DFT results

## SrMgS2 [R-3m]
revPBE results
cell volume V (hexagonal axes, Z = 3): 276.7 Å³

## AgAl3 [Cmmm]
PBEsol results
cell volume V: 130.1 Å³
number of formula units Z: 2